At the DD-RSH-CAM level, interstitial tungsten in cubic Dy₂O₃ (dysprosium oxide) (space group Ia3̄) (remark: further charges may be stable; 4f levels left out) shows a trap level Et − Ev (+3/+2) of 4.26 eV, a trap depth Ec − Et (+3/+2) of 2.65 eV, a trap level Et − Ev (+2/+1) of 4.48 eV, a trap depth Ec − Et (+2/+1) of 2.43 eV, a trap level Et − Ev (+1/0) of 5.35 eV and a trap depth Ec − Et (+1/0) of 1.56 eV.

According to HSE06, interstitial hydrogen in orthorhombic Bi₂CuKS₄ (space group Cmc2₁) has a trap level Et − Ev (+1/0) of 1.50 eV and a trap depth Ec − Et (+1/0) of 0.00 eV.

According to r2SCAN with HSE06 band edges, an arsenic self-interstitial in enargite (AsCu₃S₄) (remark: further charges may be stable) has a trap level Et − Ev (+1/-1) of 0.33 eV and a trap depth Ec − Et (+1/-1) of 0.61 eV.

According to r2SCAN with HSE06 band edges, a fluorine-on-sulfur substitution in monoclinic Ag₄K₂S₃ (space group C2/m) (Wyckoff position 4i (0.35, 0, 0.46)) (remark: further charges may be stable) has a trap level Et − Ev (+1/-1) of 0.77 eV and a trap depth Ec − Et (+1/-1) of 0.11 eV.

According to PBE0, a silicon–scandium defect pair (Si_{Hf}–Sc_{Hf}) in ferroelectric orthorhombic hafnium oxide (remark: the host may rearrange around Sc_Hf–Si_Hf(+1)) has a trap level Et − Ev (+1/0) of 0.98 eV.

According to DD-RSH-CAM, an oxygen-on-fluorine substitution in rutile magnesium fluoride (space group P4₂/mnm) (remark: further charges may be stable) has a trap level Et − Ev (+3/+2) of 3.26 eV, a trap depth Ec − Et (+3/+2) of 10.98 eV, a trap level Et − Ev (+2/+1) of 3.79 eV, a trap depth Ec − Et (+2/+1) of 10.45 eV, a trap level Et − Ev (+1/0) of 4.02 eV and a trap depth Ec − Et (+1/0) of 10.22 eV.

According to r2SCAN with HSE06 band edges, an oxygen self-interstitial in monoclinic Li₅O₆Re (space group C2/m) has a trap level Et − Ev (+1/0) of 2.23 eV and a trap depth Ec − Et (+1/0) of 1.37 eV.

According to DD-RSH-CAM, a zinc vacancy in tetragonal P₄SiSnZn₂ (space group I4̄) (Wyckoff 2c, x = 0, y = 0.5, z = 0.25) (remark: further charges may be stable) has a trap level Et − Ev (+2/-1) of 0.56 eV, a trap depth Ec − Et (+2/-1) of 1.48 eV, a trap level Et − Ev (-1/-2) of 0.73 eV and a trap depth Ec − Et (-1/-2) of 1.30 eV.